compound & symmetry & system & theory & Os isomer shift relative to a ¹⁸⁹Ir source [mm/s] \\
\hline
Sr2GdOsO6 & P21/c & 189Os Mössbauer spectrum & r2SCAN meta-GGA & -0.10 \\
tetragonal Hg$_{3}$OsSc$_{4}$ & No. 123 & 189Os Mössbauer effect & r2SCAN meta-GGA & -0.96 \\
RbKOsCl6 & P312 & 189Os Mössbauer spectrum & r2SCAN+rVV10 & 1.03 \\
monoclinic Os$_{2}$EuTlO$_{8}$ & No. 15 & 189Os Mössbauer effect & r2SCAN meta-GGA & -1.07 \\
rhombohedral OsEu$_{6}$O$_{12}$ & No. 148 & 189Os Mössbauer effect & r2SCAN meta-GGA & -0.99 \\
filled skutterudite Os$_{4}$PrAs$_{12}$ & - & 189Os Mössbauer effect & r2SCAN meta-GGA & 0.45 \\
orthorhombic OsRuCsO$_{6}$ & No. 74 & 189Os Mössbauer effect & r2SCAN meta-GGA & -1.06 \\